Simulation summary

r2SCAN predicts that Ti2CaBaO6 (Amm2, orthorhombic) has an isochoric specific heat at 298 K of 0.531 J/(g K).

r2SCAN+rVV10 predicts that rhenium tribromide (ReBr3) (R-3m, rhombohedral) has an isochoric specific heat at 298 K of 0.223 J/(g K).

r2SCAN+rVV10 predicts that Ca3As4 (Fdd2, orthorhombic) has an isochoric specific heat at 298 K of 0.395 J/(g K).

r2SCAN gives lanthanum yttrium sulfide (LaYS3) (P2_1/m, monoclinic) an isochoric specific heat at 298 K of 0.357 J/(g K).

r2SCAN predicts that SnSc3K3S8 (R-3m, rhombohedral) has an isochoric specific heat at 298 K of 0.548 J/(g K).

r2SCAN gives Gd2SiO5 (C2/c) an isochoric specific heat at 298 K of 0.347 J/(g K).

r2SCAN+rVV10 predicts that SrGeSe2 (Pmc2_1, orthorhombic) has an isochoric specific heat at 298 K of 0.302 J/(g K).

r2SCAN predicts that MgHfIrAl (F-43m) has an isochoric specific heat at 298 K of 0.215 J/(g K).